C₄H₁₄Br₄N₂Pd [P2₁/c] was studied in r2SCAN+rVV10, where its electron mass within layers equals 0.92 m_e, its electron density of states mass equals 5.3 m_e, its effective density of conduction states at 300 K equals 3e+20 per cm³, its distance to the next conduction band equals 0.00 eV, its hole mass equals 0.99 m_e and its hole mass within layers equals 0.67 m_e.